Calculated properties

Crystal; Space group; Functional; Result
YPtZn11; C2/m; r²SCAN; "energy above the hull (EAH) 25 meV/atom; atomization energy per atom 2.31 eV atom⁻¹; N(E_F) 0.32 per eV per atom; band-structure Sommerfeld coefficient γ_band 9.9 mJ/(mol K²); volumetric mass density 8.39 g/cm³; formation energy E_f calculated with spin–orbit coupling (SOC) -0.310 eV atom⁻¹"
AgSeF6; Fm-3m; r²SCAN; "phonon contribution to the entropy (T = 50 K) 40.8 J/(mol K); phonon contribution to the entropy (T = 100 K) 98.4 J/(mol K); phonon contribution to the entropy (T = 200 K) 192.8 J/(mol K); phonon contribution to the entropy (T = 298 K) 260.8 J/(mol K); phonon contribution to the entropy (T = 600 K) 392.0 J/(mol K); phonon contribution to the entropy (T = 1000 K) 492.0 J/(mol K)"
YScCu4; Immm; r²SCAN; "energy above the hull (EAH) 49 meV/atom; atomization energy per atom 4.15 eV atom⁻¹; N(E_F) 0.57 per eV per atom; band-structure Sommerfeld coefficient γ_band 8.04 mJ/(mol K²); volumetric mass density 6.37 g/cm³"
Cr13Mn3; Amm2; r²SCAN; "energy above the hull (EAH) 24 meV/atom; atomization energy per atom 3.41 eV atom⁻¹; N(E_F) 0.40 per eV per atom; band-structure Sommerfeld coefficient γ_band 15.2 mJ/(mol K²); volumetric mass density 6.53 g/cm³"
LiCr2O4; Fd-3m; r2SCAN+U; "energy above the hull (EAH) 30 meV/atom; N(E_F) 0.59 per eV per atom; band-structure Sommerfeld coefficient γ_band 9.73 mJ/(mol K²); volumetric mass density 4.21 g/cm³"
Pd3PtTe; C2/m; r²SCAN; "energy above the hull (EAH) 81 meV/atom; atomization energy per atom 4.19 eV atom⁻¹; N(E_F) 0.57 per eV per atom; band-structure Sommerfeld coefficient γ_band 6.70 mJ/(mol K²); volumetric mass density 12.88 g/cm³; formation energy E_f calculated with spin–orbit coupling (SOC) -0.121 eV atom⁻¹"
MgHf3Ir2NiIn2; Amm2; PBEsol+DMFT; Sommerfeld constant 18.297 mJ/(mol K²)
Ta5Nb2Co6; R-3m; r²SCAN; "energy above the hull (EAH) 47 meV/atom; atomization energy per atom 6.37 eV atom⁻¹; N(E_F) 0.99 per eV per atom; band-structure Sommerfeld coefficient γ_band 30.3 mJ/(mol K²); volumetric mass density 13.02 g/cm³; formation energy E_f calculated with spin–orbit coupling (SOC) -0.140 eV atom⁻¹"